Computed values

In3GaTe6 in R3 was studied in hybrid DFT (HSE06), where its average DOS within approximately ±0.2 eV of the Fermi level equals 0.104 states/eV per atom.
Within MACE-MPA-0 (machine-learned potential), Ti3MoSi2 in Fmm2 is found to have a lowest optical phonon frequency at Γ (imaginary shown as negative) of 104.6 cm^-1.
Within DFT (r2SCAN), the 3d core orbital of zirconium in Heusler InZrCu2 (reference: zirconium, in space group 194) is found to have a binding energy relative to the Fermi level of 179.55 eV, a XPS binding energy shift of 0.75 eV, an initial-state contribution to the core-level shift of 0.85 eV and a screening contribution to the core-level shift of -0.10 eV.
Within hybrid DFT (HSE06), Mn2AsPO7 in Cm is found to have a calculated smallest direct band-gap energy Eg,dir of 4.32 eV.
Within r²SCAN+rVV10, Ac2SiCl2 in P-3m1 is found to have a slope of Eg versus pressure of -9.8 meV/GPa, a calculated derivative of the band gap with respect to ln V of 0.49 eV, a calculated direct band gap deformation potential ∂Eg,dir/∂ln V of 0.87 eV and an inverse volume compressibility of 49.9 GPa.
Within r²SCAN+rVV10, AlInP2(112) (P-4m2) [zincblende (110)] on top of InGaAs2(100) (P-4m2) [zincblende (110)], coincidence cell 4 (remark: not checked against measurements) is found to have a valence-band edge of the film above that of the substrate of -0.77 eV and a conduction-band edge of the film above that of the substrate of 0.80 eV.
CaWO4(101) (I41/a) on top of LaCuO2(01-12) (R-3m) was studied in r²SCAN+rVV10 with HSE06 band edges, where its valence-band edge of the film above that of the substrate equals -2.02 eV and its conduction-band edge of the film above that of the substrate equals -0.26 eV.
C24H20BCs in I-42m was studied in r²SCAN and r²SCAN+rVV10, where its highest polar LO phonon frequency equals 3163 cm^-1.
Cd substituting for Pd in TiPd2 in I4/mmm (1 in 18) was studied in PET-OMat-S (machine-learned potential), where its energy of substitution equals 0.5 eV.
H_i in ordered CdTe0.25Se0.25S0.5 in I-42m (under the most favorable growth conditions for the defect) was studied in r²SCAN+rVV10 with HSE06 band edges, where its formation energy at the VBM for charge state +1 equals 0.33 eV and its formation energy at the VBM for charge state -1 equals 3.23 eV.
Within DFT (r2SCAN), MoV2Nb8 in C2/m is found to have a mean atoms-in-molecules (AIM) charge on Nb of 0.03 e, a mean atoms-in-molecules (AIM) charge on V of 0.23 e and a mean atoms-in-molecules (AIM) charge on Mo of -0.73 e.
AlAuZr in P-6m2 was studied in DFT (r2SCAN), where its ħω_p (intraband, unscreened) equals 4.26 eV, its minimum unscreened plasma energy over polarizations equals 3.71 eV, its lowest plasmon energy ħω_pl equals 13.75 eV, its interband transition threshold equals 0.54 eV, its solar-weighted absorptance of an optically thick sample equals 49 % and its light transmittance τv of a 10 nm layer equals 24 %.
AlCo2ScY in Imm2 was studied in DFT (r2SCAN), where its stiffness matrix element C44 equals 23.2 GPa, its stiffness matrix element C55 equals 43.2 GPa and its stiffness matrix element C66 equals 39.3 GPa.
Within DFT (r2SCAN), AlCuNiY in R3m is found to have a Cu-site Vzz of 7.25 ×10²¹ V/m², a ηQ(Cu) of 0.00, a Cu NQCC (absolute value) of 38.6 MHz, a frequency of the uppermost Cu NQR line of 19.3 MHz, an Al-site Vzz of 3.95 ×10²¹ V/m² and a ηQ(Al) of 0.00.
ScLaGe in P4/nmm was studied in DFT (r2SCAN), where its interband contribution to ε2 at 3 eV equals 12 and its interband contribution to ε2 at 5 eV equals 7.6.
MnSrBaSe3 in Cmcm was studied in r²SCAN+rVV10, where its V/N equals 30 A^3/atom.
Within DFT (r2SCAN), PdMnHf2 in Fm-3m is found to have an enthalpy of formation of -0.3 eV per atom.
Within DFT (r2SCAN), NiNa2RbO2 in I4/mmm is found to have a V/N of 17 A^3/atom.
Within hybrid DFT (HSE06), PtCoPr2O6 in P21/c (remark: 4f levels left out) is found to have a calculated energy band gap of 3.3 eV.
Within DFT (r2SCAN), AlSc3N in Pm-3m is found to have a Tc with μ* = 0.10 of 0.00 K and a Tc with μ* = 0.16 of 0.00 K.
Within r²SCAN+U, Sr2FeAsO6 in Fm-3m is found to have a mean Sr on-site force constant of 117 N/m, a mean Fe on-site force constant of 229 N/m, a mean As on-site force constant of 492 N/m and a mean O on-site force constant of 186 N/m.
Bi2SrO4 in C2/m was studied in r²SCAN+rVV10, where its formation energy relative to the convex hull equals 0.0 meV/atom, its cohesive energy Ec equals 4.54 eV per atom, its theoretical density equals 7.61 g/cc and its formation energy per atom including spin-orbit coupling equals -1.799 eV per atom. In experiments on it, the density is 7.392 g/cm³ (from XRD lattice parameters).
Within DFT (r2SCAN), Al2SrSiO3N2 in P212121 is found to have a frequency of the strongest IR mode of 788 cm^-1, an infrared intensity IIR of the strongest IR-active phonon of 838 km/mol, a total IR intensity of 7350 km/mol and a highest polar LO phonon frequency of 1035 cm^-1.
the SnCaSr (100) surface in Pnma was studied in band alignment in G0W0 (on r²SCAN's bands) (remark: about 0.9 eV less on a face of like energy), where its G₀W₀ CBO vs. InP at the lowest-energy facet equals 2.58 eV.